DFT (r2SCAN) predicts that C16 Al₂Cu has a lowest optical-branch frequency at the BZ center (negative for an imaginary mode) of 148.8 cm⁻¹, an αV/3 (300 K) of 14.40 10⁻⁶/K, a linear thermal expansivity normal to the c-axis at room temperature of 11.45 10⁻⁶/K, a c-axis coefficient of thermal expansion (CTE) at room temperature of 20.31 10⁻⁶/K, a heat-capacity-weighted average of the mode Grüneisen parameters at room temperature of 1.861 and a molar heat capacity at constant pressure and 300 K of 70.50 J/(mol K). When Al2Cu (I4/mcm) is measured, the linear thermal expansion coefficient is 16.1 10⁻⁶/K and the heat capacity is 73.56 J/(mol K) (290 to 373 K, mean over 17-100 C).
DFT (r2SCAN) predicts that La5Ir6In11 [Cmmm] has an energy above the convex hull of 0.0 meV per atom, a cohesive energy per atom of 4.72 eV per atom, a density of states at the Fermi level of 0.42 per eV per atom, a γ_bare of 21.8 mJ/(mol K²), a ρ of 10.12 g/cc and an E_form (SOC) of -0.673 eV per atom.
r²SCAN+rVV10 predicts that K₄LiCe₃S₈ (potassium lithium cerium sulfide) [R-3m, #166] has an energy above the convex hull of 22 meV per atom, a cohesive energy per atom of 4.58 eV per atom, a density of states at the Fermi level of 0.88 per eV per atom, a γ_bare of 33.3 mJ/(mol K²) and a ρ of 3.32 g/cc.
DFT (r2SCAN) predicts that BaCa₂Zn intermetallic [P4/mmm, #123] has an energy above the convex hull of 45 meV per atom, a cohesive energy per atom of 2.00 eV per atom, a density of states at the Fermi level of 0.68 per eV per atom, a γ_bare of 6.40 mJ/(mol K²) and a ρ of 3.13 g/cc.
DFT (r2SCAN) gives Zr₃Co₄Ga₂ intermetallic [C2/m, #12] an energy above the convex hull of 147 meV per atom, a cohesive energy per atom of 4.92 eV per atom, a density of states at the Fermi level of 0.67 per eV per atom, a γ_bare of 14.22 mJ/(mol K²) and a ρ of 7.69 g/cc.
DFT (r2SCAN) gives Mo₂Pd₃ intermetallic [I4/mmm, #139] an energy above the convex hull of 55 meV per atom, a cohesive energy per atom of 4.73 eV per atom, a density of states at the Fermi level of 0.95 per eV per atom, a γ_bare of 11.15 mJ/(mol K²) and a ρ of 11.35 g/cc.
PBEsol+DMFT predicts that CaCoSn intermetallic [P4/nmm, #129] has an electronic heat capacity coefficient of 23.352 mJ/(mol K²).
DFT (r2SCAN) gives Mg2Ni3Ga [R-3m] an energy above the convex hull of 0.0 meV per atom, a cohesive energy per atom of 3.70 eV per atom, a density of states at the Fermi level of 0.38 per eV per atom, a γ_bare of 5.34 mJ/(mol K²) and a ρ of 6.02 g/cc.
DFT (r2SCAN) gives AuGaCr₄S₈ (gold gallium chromium sulfide) [F-43m, #216] a vib. entropy (50 K) of 31 J/(mol K), a vib. entropy (100 K) of 99 J/(mol K), a vib. entropy (200 K) of 246 J/(mol K), a vib. entropy (298 K) of 361 J/(mol K), a vib. entropy (600 K) of 589 J/(mol K) and a vib. entropy (1000 K) of 763 J/(mol K).
r²SCAN+rVV10 predicts that CrTeS [P3m1] has a vib. entropy (50 K) of 12.0 J/(mol K), a vib. entropy (100 K) of 35.4 J/(mol K), a vib. entropy (200 K) of 73.5 J/(mol K), a vib. entropy (298 K) of 99.9 J/(mol K), a vib. entropy (600 K) of 150.0 J/(mol K) and a vib. entropy (1000 K) of 187.8 J/(mol K).
PET-OMAD-S (machine-learned potential) gives MgTiIrGa intermetallic [F-43m, #216] a lowest optical-branch frequency at the BZ center (negative for an imaginary mode) of 147.1 cm⁻¹, an αV/3 (300 K) of 11.00 10⁻⁶/K, a heat-capacity-weighted average of the mode Grüneisen parameters at room temperature of 1.942, a molar heat capacity at constant pressure and 300 K of 93.08 J/(mol K) and an entropy at 298.15 K of 122.76 J/(mol K).
PBEsol+DMFT predicts that Co₄RuNiAl₂ intermetallic [Cmmm, #65] has an electronic heat capacity coefficient of 59.624 mJ/(mol K²).
DFT (r2SCAN) gives MgHfO₃ (magnesium hafnium oxide) [R-3, #148] a vib. entropy (50 K) of 5.0 J/(mol K), a vib. entropy (100 K) of 19.0 J/(mol K), a vib. entropy (200 K) of 56.0 J/(mol K), a vib. entropy (298 K) of 89.5 J/(mol K), a vib. entropy (600 K) of 164.5 J/(mol K) and a vib. entropy (1000 K) of 225.0 J/(mol K).
DFT (r2SCAN) gives TiWCo₄ intermetallic [F-43m, #216] an energy above the convex hull of 113 meV per atom, a cohesive energy per atom of 5.28 eV per atom, a density of states at the Fermi level of 0.55 per eV per atom, a γ_bare of 7.74 mJ/(mol K²), a ρ of 10.5 g/cc and an E_form (SOC) of -0.018 eV per atom.
r²SCAN+rVV10 predicts that Co₃PdTe₈ (cobalt palladium telluride) [C2/m, #12] has an energy above the convex hull of 16 meV per atom, a cohesive energy per atom of 3.50 eV per atom, a density of states at the Fermi level of 0.39 per eV per atom, a γ_bare of 11.2 mJ/(mol K²), a ρ of 7.81 g/cc and an E_form (SOC) of -0.217 eV per atom.
DFT (r2SCAN) predicts that KAgP₂O₆ [P2₁/c, #14] has a heat capacity at constant volume (50 K) of 51 J/(mol K), a heat capacity at constant volume (100 K) of 92 J/(mol K), a heat capacity at constant volume (200 K) of 141 J/(mol K), a heat capacity at constant volume (298 K) of 171 J/(mol K), a heat capacity at constant volume (600 K) of 217 J/(mol K) and a heat capacity at constant volume (1000 K) of 236 J/(mol K).
DFT (r2SCAN) gives ordered Sc₀.₅Al₀.₅N [P4/nmm, #129] a lowest optical-branch frequency at the BZ center (negative for an imaginary mode) of 95.22 cm⁻¹, an αV/3 (300 K) of 10.56 10⁻⁶/K, a linear thermal expansivity normal to the c-axis at room temperature of 15.39 10⁻⁶/K, a c-axis coefficient of thermal expansion (CTE) at room temperature of 0.904 10⁻⁶/K, a heat-capacity-weighted average of the mode Grüneisen parameters at room temperature of 2.409 and a molar heat capacity at constant pressure and 300 K of 36.56 J/(mol K).
DFT (PBEsol) gives ScHf₂B₆ (scandium hafnium boride) [P6/mmm, #191] a lowest optical-branch frequency at the BZ center (negative for an imaginary mode) of 179.8 cm⁻¹, an αV/3 (300 K) of 4.904 10⁻⁶/K, a heat-capacity-weighted average of the mode Grüneisen parameters at room temperature of 1.321, a molar heat capacity at constant pressure and 300 K of 144.36 J/(mol K) and an entropy at 298.15 K of 114.30 J/(mol K).
PBEsol+DMFT gives MnOsSi2 [P21] (at 6 GPa) an electronic heat capacity coefficient of 11.292 mJ/(mol K²).
PET-OMAD-S (machine-learned potential) predicts that Ag₃InGa₂O₆ (silver indium gallium oxide) [C2/m, #12] has an αV/3 (300 K) of 8.657 10⁻⁶/K, a heat-capacity-weighted average of the mode Grüneisen parameters at room temperature of 1.310, a molar heat capacity at constant pressure and 300 K of 245.6 J/(mol K) and an entropy at 298.15 K of 288.0 J/(mol K).
PBEsol+DMFT predicts that Y₂FeC₂ (yttrium iron carbide) [C2/m, #12] (+3% biaxial strain parallel to (001)) has an electronic heat capacity coefficient of 22.905 mJ/(mol K²).
PBEsol+DMFT gives TiAl2 [P2/m] an electronic heat capacity coefficient of 3.189 mJ/(mol K²).
DFT (r2SCAN) gives MgAu₆Zn₆ intermetallic [P6/mmm, #191] an energy above the convex hull of 27 meV per atom, a cohesive energy per atom of 2.65 eV per atom, a density of states at the Fermi level of 0.26 per eV per atom, a γ_bare of 8.1 mJ/(mol K²), a ρ of 12.57 g/cc and an E_form (SOC) of -0.263 eV per atom.
r²SCAN+rVV10 predicts that BaCdBi₂ intermetallic [I4/mmm, #139] has an energy above the convex hull of 0.0 meV per atom, a cohesive energy per atom of 2.83 eV per atom, a density of states at the Fermi level of 0.16 per eV per atom, a γ_bare of 1.48 mJ/(mol K²), a ρ of 8.29 g/cc and an E_form (SOC) of -0.668 eV per atom. Experiment gives it a density of 8.27 g/cm³ (SrZnBi2 type, single crystal, X-ray density, X-ray diffraction).